First-principles data

| formula | symmetry | theory | result |
|---|---|---|---|
| monoclinic PaNaRb2Se4 | P2/m, monoclinic | r²SCAN+rVV10 | Vzz at the Na nucleus 0.29 ×10²¹ V/m²; (Vxx − Vyy)/Vzz at the Na site 0.80; magnitude of e²qQ/h at the Na site 0.731 MHz; highest zero-field quadrupole resonance frequency of the Na nuclei 0.403 MHz; Vzz at the Pa nucleus -25.3 ×10²¹ V/m²; (Vxx − Vyy)/Vzz at the Pa site 0.96 |
| MgPdPt2B | P4/mmm | DFT-r2SCAN | Vzz at the Mg nucleus -0.31 ×10²¹ V/m²; (Vxx − Vyy)/Vzz at the Mg site 0.00; magnitude of e²qQ/h at the Mg site 1.49 MHz; highest zero-field quadrupole resonance frequency of the Mg nuclei 0.447 MHz; (Vxx − Vyy)/Vzz at the Pd site 0.00 |
| La2Ru2Si2B | C2/m | DFT-r2SCAN | Vzz at the La nucleus -3.25 ×10²¹ V/m²; (Vxx − Vyy)/Vzz at the La site 0.39; magnitude of e²qQ/h at the La site 16.2 MHz; highest zero-field quadrupole resonance frequency of the La nuclei 3.41 MHz; Vzz at the Ru nucleus 2.22 ×10²¹ V/m²; (Vxx − Vyy)/Vzz at the Ru site 0.75 |
| tetragonal IrCaSiN | P4/nmm, tetragonal | DFT-r2SCAN | Vzz at the Ca nucleus -2.53 ×10²¹ V/m²; (Vxx − Vyy)/Vzz at the Ca site 0.00; magnitude of e²qQ/h at the Ca site 2.50 MHz; highest zero-field quadrupole resonance frequency of the Ca nuclei 0.535 MHz; Vzz at the Si nucleus -4.88 ×10²¹ V/m²; (Vxx − Vyy)/Vzz at the Si site 0.00 |
| tetragonal Ga8IrZr2 | P4/mmm, tetragonal | DFT-r2SCAN | Vzz at the Zr nucleus -1.98 ×10²¹ V/m²; (Vxx − Vyy)/Vzz at the Zr site 0.00; magnitude of e²qQ/h at the Zr site 8.43 MHz; highest zero-field quadrupole resonance frequency of the Zr nuclei 2.53 MHz |
| monoclinic CdCuLi2F6 | C2/c, monoclinic | r²SCAN+U | Vzz at the Li nucleus -0.101 ×10²¹ V/m²; (Vxx − Vyy)/Vzz at the Li site 0.09; magnitude of e²qQ/h at the Li site 0.097 MHz; highest zero-field quadrupole resonance frequency of the Li nuclei 0.049 MHz; Vzz at the Cu nucleus 26.4 ×10²¹ V/m²; (Vxx − Vyy)/Vzz at the Cu site 0.34 |
| MnAg5Au6 | Immm | DFT-r2SCAN | Vzz at the Mn nucleus -1.42 ×10²¹ V/m²; (Vxx − Vyy)/Vzz at the Mn site 0.33; magnitude of e²qQ/h at the Mn site 11.3 MHz; highest zero-field quadrupole resonance frequency of the Mn nuclei 3.33 MHz |
| rhombohedral SnIn4CaS8 | R3m, rhombohedral | r²SCAN+rVV10 | Vzz at the Ca nucleus -0.84 ×10²¹ V/m²; (Vxx − Vyy)/Vzz at the Ca site 0.00; magnitude of e²qQ/h at the Ca site 0.826 MHz; highest zero-field quadrupole resonance frequency of the Ca nuclei 0.177 MHz; Vzz at the Sn nucleus -4.27 ×10²¹ V/m²; (Vxx − Vyy)/Vzz at the Sn site 0.00 |
| trigonal Cr2TlBr6 | P-31m, trigonal | r²SCAN+U+rVV10 | Vzz at the Br nucleus -22.8 ×10²¹ V/m²; (Vxx − Vyy)/Vzz at the Br site 0.22; magnitude of e²qQ/h at the Br site 170 MHz; highest zero-field quadrupole resonance frequency of the Br nuclei 85.8 MHz |
| monoclinic Ce2TlK3Se6 | C2/m, monoclinic | r²SCAN+rVV10 | Vzz at the Tl nucleus 4.67 ×10²¹ V/m²; (Vxx − Vyy)/Vzz at the Tl site 0.27 |
| orthorhombic Tl4RbBr5 | Immm, orthorhombic | r²SCAN+rVV10 | Vzz at the Rb nucleus 1.03 ×10²¹ V/m²; (Vxx − Vyy)/Vzz at the Rb site 0.98; magnitude of e²qQ/h at the Rb site 3.31 MHz; highest zero-field quadrupole resonance frequency of the Rb nuclei 1.90 MHz |
| tetragonal ZnAu2Sc | P4/mmm, tetragonal | DFT-r2SCAN | Vzz at the Sc nucleus -0.49 ×10²¹ V/m²; (Vxx − Vyy)/Vzz at the Sc site 0.00; magnitude of e²qQ/h at the Sc site 2.59 MHz; highest zero-field quadrupole resonance frequency of the Sc nuclei 0.554 MHz; Vzz at the Zn nucleus -0.58 ×10²¹ V/m²; (Vxx − Vyy)/Vzz at the Zn site 0.00 |
| monoclinic Dy3Si3O10F | P2_1/c, monoclinic | DFT-r2SCAN | Vzz at the F nucleus -2.61 ×10²¹ V/m²; (Vxx − Vyy)/Vzz at the F site 0.10 |
| monoclinic C16H12CdN2O8 | P2/c, monoclinic | r²SCAN+rVV10 | Vzz at the N nucleus -1.95 ×10²¹ V/m²; (Vxx − Vyy)/Vzz at the N site 0.18; magnitude of e²qQ/h at the N site 0.961 MHz; highest zero-field quadrupole resonance frequency of the N nuclei 0.765 MHz; Vzz at the Cd nucleus 6.83 ×10²¹ V/m²; (Vxx − Vyy)/Vzz at the Cd site 0.06 |
| monoclinic HfNaKTe3 | C2/m, monoclinic | r²SCAN+rVV10 | Vzz at the K nucleus -0.94 ×10²¹ V/m²; (Vxx − Vyy)/Vzz at the K site 0.09; magnitude of e²qQ/h at the K site 1.38 MHz; highest zero-field quadrupole resonance frequency of the K nuclei 0.688 MHz; Vzz at the Hf nucleus -2.52 ×10²¹ V/m²; (Vxx − Vyy)/Vzz at the Hf site 0.27 |
| triclinic C30H38N4O6S2 | P-1, triclinic | r²SCAN+rVV10 | Vzz at the S nucleus -1.28 ×10²¹ V/m²; (Vxx − Vyy)/Vzz at the S site 0.77; magnitude of e²qQ/h at the S site 2.15 MHz; highest zero-field quadrupole resonance frequency of the S nuclei 1.18 MHz |